First-principles data

1. orthorhombic B4 Co2 Ti3 V1 in Cmmm, orthorhombic: r2SCAN meta-GGA unit-cell volume (40 atoms) 408.0 Å³
2. orthorhombic Na1 Nb2 O4 in Pmm2, orthorhombic: r2SCAN meta-GGA unit cell volume (Z = 2) 181.0 Å³
3. triclinic C16H14N2O2 in P-1, triclinic: r2SCAN+rVV10 cell volume (Z = 2) 608.6 Å³
4. ferrite (Fe): r2SCAN meta-GGA unit cell volume 23.54 Å³, number of atoms in the cell 2
5. tetragonal Br2 Ca3 Cl1 P1 in P4/mmm, tetragonal: r2SCAN meta-GGA unit cell volume (7 atoms) 196.4 Å³
6. rhombohedral K2 O12 Ru1 Te3 in R-3m, rhombohedral: r2SCAN meta-GGA unit cell volume (hexagonal axes, Z = 3) 772.2 Å³
7. rhombohedral Ca2 Cd1 Np1 O6 in R3, rhombohedral: r2SCAN+U unit cell volume (hexagonal axes) 427.8 Å³, number of formula units Z 3
8. monoclinic Pt1 S2 Te3 Y6 in C2/m, monoclinic: r2SCAN+rVV10 volume of the unit cell 619.7 Å³, number of atoms in the cell 24
9. hexagonal Ni3 Pt1 in P-6m2, hexagonal: MACE-MPA-0 (machine-learned potential) unit cell volume 49.94 Å³, number of formula units Z 1
10. tetragonal Co1 Nb2 in I4/mcm, tetragonal: HSE03 unit cell volume 182.4 Å³, number of atoms in the cell 12, volume per atom 15.20 Å³
11. tetragonal As1 Fe2 in P4/nmm, tetragonal: vdW-DF-cx unit-cell volume 73.68 Å³, number of atoms in the cell 6
12. cubic Bi1 O6 Pu1 Rb2 in Fm-3m, cubic: r2SCAN meta-GGA unit cell volume (40 atoms) 654.8 Å³
13. cubic ordered Sc0.25Al0.75N in P-43m, cubic: SG4 cell volume (8 atoms) 90.60 Å³, volume per atom 11.33 Å³
14. hexagonal Se2 Tl1 Yb1 in P63/mmc, hexagonal: PET-OMat-S (machine-learned potential) unit cell volume (Z = 2) 229.4 Å³
15. SmCo9Si4 in I4/mcm: r2SCAN meta-GGA unit cell volume 680.4 Å³, number of formula units Z 4, volume per atom 12.15 Å³
16. RbOH·3H2O in Pm: r2SCAN meta-GGA unit cell volume (Z = 2) 218.2 Å³